Computed values

Compound, Symmetry, Theory, Remark, Result
SrYO4, "Cm, #8", DFT (r2SCAN), -, volume of the unit cell (12 atoms) 175.9 Å³
Ta2MoLi, "P4/mmm, #123", optB88-vdW, -, volume of the unit cell (Z = 1) 64.64 Å³; volume per atom 16.16 Å³
V2O3, "P2_1/c, #14", r2SCAN+U, -, volume of the unit cell 196.4 Å³; number of atoms in the cell 20
Rb3Pr2YSe6, "C2/m, #12", r2SCAN+rVV10, -, volume of the unit cell (Z = 2) 765.4 Å³
Pb2MnN2, "I4/mmm, #139", rev-vdW-DF2, -, volume of the unit cell (Z = 2) 191.0 Å³
V3InSb5, "P6/mmm, #191", r2SCAN+rVV10, -, volume of the unit cell (Z = 1) 217.9 Å³
La2AlGe3, "Pmm2, #25", DFT (r2SCAN), -, volume of the unit cell (6 atoms) 143.3 Å³
1T-TiTe2, -, PBE+D3(BJ), -, volume of the unit cell 75.37 Å³; number of formula units Z 1
Fe15RuPt40, "P1, #1", DFT (r2SCAN), -, volume of the unit cell (56 atoms) 822.6 Å³
VNbO4, "Cmmm, #65", DFT-PBEsol, -, volume of the unit cell 129.2 Å³; number of formula units Z 2
TlAgPuCl6, "P-31c, #163", r2SCAN+U, -, volume of the unit cell 579.1 Å³; number of formula units Z 2
K3AuBr2, I4/mmm, r2SCAN+rVV10, -, volume of the unit cell (12 atoms) 422.2 Å³
PdNb2O6, "C2/m, #12", DFT-PBEsol, -, volume of the unit cell (Z = 2) 222.6 Å³
Zr3ReIn2, P4/mmm, DFT (r2SCAN), -, volume of the unit cell 125.2 Å³; number of formula units Z 1
VCu8, I4/mmm, DFT-PBEsol, not the ground state, volume of the unit cell 210.1 Å³; number of formula units Z 2
MoO2, "Fm-3m, #225", DFT (r2SCAN), -, volume of the unit cell 119.9 Å³; number of atoms in the cell 12